Within r²SCAN, Cr6US8 (space group R-3) is found to have an E_form of -1.0 eV atom⁻¹.

Within r²SCAN, Sr3Ta2O8 (space group C2/c) (at a temperature of 600 K) is found to have an intragranular κ_lat along the a axis (grain size 100 nm) of 1.8 W/(m K), an intragranular κ_lat along the b axis (grain size 100 nm) of 1.6 W/(m K) and a c-axis lattice thermal conductivity of a single 100 nm grain of 2.1 W/(m K).

TiPdGe (space group P-62m) was studied in r2SCAN+rVV10, where its electronic DOS in a window of about ±0.4 eV centered on the Fermi energy equals 0.573 states/eV per atom.

CrOF (space group P21/c) was studied in HSE06, where its maximum absolute local magnetic moment on Cr (atomic-sphere integration) equals 2.37 μB.

Within r2SCAN+U+rVV10, K3Na3FeCl8 (space group C2/m) is found to have an energy separation to the next valence band of the same spin of 1.36 eV and a depth of the opposite-spin valence-band top below the VBM of 0.77 eV.

Within r²SCAN, NaP5 (space group Pnma) is found to have an electron band mass of 0.62 m₀.

Within r2SCAN with HSE06 band edges, a Ge_i center in chalcopyrite cadmium germanium phosphide (remark: further charges may be stable) is found to have a (+2/+1) thermodynamic transition level above the valence band edge of 0.73 eV, a (+2/+1) thermodynamic transition level below the conduction band edge of 0.94 eV, a (+1/0) thermodynamic transition level above the valence band edge of 0.81 eV and a (+1/0) thermodynamic transition level below the conduction band edge of 0.86 eV.

Within GGA-PBEsol, CsRbAgCuTe2 (space group P3m1) (m/n superlattice, m = 1, n = 1) is found to have an electron band mass of 0.07 m₀.

non-crystalline Si24.8Y8.8Sr1.8O64.6 was studied in HSE06 (remark: a learned potential made the glass), where its computed Eg including tail states equals 5.949 eV.

Within HSE06, CsRb2At3 (space group P-3m1) is found to have a computed energy band gap of 4.0 eV.

dicobalt carbide (space group Pnnm) was studied in r²SCAN, where its E_form equals 0.2 eV atom⁻¹. In the lab, it shows a formation enthalpy of 4 kcal/mol (orthorhombic, 298 K).

Ag2Cu2O3 (space group I41/amd) was studied in r2SCAN+U, where its shear elastic modulus equals 18 GPa and its Young's modulus (Y) equals 53 GPa.

Within r²SCAN, CaLaMg14 (space group P-6m2) is found to have a nearest-neighbour Mg–Mg distance of 3.19 angstrom, a NN Ca–Mg separation of 3.27 angstrom and a NN La–Mg separation of 3.29 angstrom.

Within GGA-PBEsol, cubic Laves phase titanium diberyllide is found to have a room-temperature resistivity of 36 μΩ-cm.

Fe(SeO4)Cl (space group P4/nmm) was studied in r2SCAN+U, where its conduction-band effective mass parallel to the ab plane equals 9.1 m₀ and its effective mass of electrons along the crystallographic c axis equals 33 m₀.

C20H14Br2O2 (space group P-1) was studied in r2SCAN+rVV10, where its m*h (10° off [111]) equals 6.7 m₀ and its m*h (2° off [1−11]) equals 9.9 m₀.